DFT results

orthorhombic PdSe5Ta2 (Cmcm, #63) was studied in r2SCAN+rVV10, where its total spin moment equals 0.00 μB per formula unit.